DFT results

HSE06 hybrid DFT gives LiZnCdGaSe4 in I-4, no. 82 (+2.25% biaxial strain in the (110) plane) a lattice constant c of 11.56 Å, a density of 4.670 g/cm³, a mean distance to the nearest neighbour of 2.486 Å, a shortest distance from Li to its first shell of neighbours of 2.571 Å, a longest distance from Li to its first shell of neighbours of 2.613 Å and a strain normal to the (110) plane of -1.736 %. r2SCAN meta-GGA gives ScAlN2 in R3m, no. 160 (-1% biaxial strain in the (11-20) plane) a lattice constant c of 16.09 Å, a density of 3.373 g/cm³, a mean distance to the nearest neighbour of 1.935 Å, a shortest distance from Sc to its first shell of neighbours of 2.031 Å, a longest distance from Sc to its first shell of neighbours of 2.127 Å and a strain normal to the (11-20) plane of 0.760 %.